* ZnSn(BO3)2 in R-3, no. 148: DFT-r2SCAN high-frequency edge of the phonon DOS 1402 cm⁻¹, ωLO,max at Γ 1402 cm⁻¹, first moment of the normalized phonon density of states 536 cm⁻¹, Debye temperature from the mean phonon frequency 1028 K, maximum phonon gap 283 cm⁻¹, energy of zero-point lattice vibrations 99.6 meV per atom
* Mg2HgS3 in Fdd2, no. 43, free carriers (electrons): HSE06+SOC 600 K Seebeck coefficient when doped to 1e+18 carriers per cubic centimeter -410 uV/K, 600 K Seebeck coefficient when doped to 1e+19 carriers per cubic centimeter -220 uV/K, 600 K Seebeck coefficient when doped to 1e+20 carriers per cubic centimeter -75 uV/K
* TiAgPtAl in I-4m2, no. 119: rev-vdW-DF2 density of states N(E) averaged over approximately EF ± 0.2 eV 0.452 states/eV per atom, mean Fermi velocity ⟨vF⟩ 2.797 10⁵ m/s
* HgBeTe2 in P42/m: DFT-HSE06 calculated energy band gap 2.1 eV
* yttrium iridate (Y2Ir2O7) in Fd-3m, no. 227, Se on the O site (next to 2 Ir), 1 out of 28: DFT-r2SCAN unit cell dimension a 10.28 Å, avg. dopant–NN distance (2 neighbors) 2.268 Å, relative change in volume per atom 3.624 %
* ZrZn2Sn in P4/mmm, no. 123: DFT-r2SCAN density of states at the Fermi energy including spin-orbit interaction 0.26 per eV per atom
* largely disordered RuY on ZrO2, interfacial oxygen 7 nm⁻²: DFT-r2SCAN (remark: a learned potential made the glass; this method failed its lab check) effective work function (EWF) 3.468 eV
* CdIn4P4Se in R3m, no. 160, O on the P site, Wyckoff site 3a, (x, y, z) = (0, 0, 0.05), atomic chemical potentials minimizing the defect formation energy: r²SCAN+rVV10 with HSE06 band edges formation energy (EF = Eg/2) 1.31 eV
* Hf3NiPd3As4 in Pm, at 300 K: DFT-r2SCAN (remark: metallic, and in good metals electrons carry most of the heat; the lattice part leaves out scattering by electrons, so may be too high) a-axis lattice thermal conductivity of a single 100 nm grain 1.4 W m⁻¹ K⁻¹, lattice thermal conductivity κL of an individual 100 nm crystallite along the b axis 2.3 W m⁻¹ K⁻¹, single-grain lattice thermal conductivity κl (c axis, 100 nm grain) 1.9 W m⁻¹ K⁻¹
* fcc Ni (100) on tetragonal WO3 (001): r²SCAN+rVV10 (remark: this method failed a lab check: work of separation) separation work 1.27 J m-2
* MgSr2Zn in Fm-3m: MACE-MPA-0 (machine-learned potential) ΔHf -0.1 eV/atom
* Ca6Bi3P in P2_1/c, no. 14: r²SCAN+rVV10 ΔE(VB1–VB2) 0.05 eV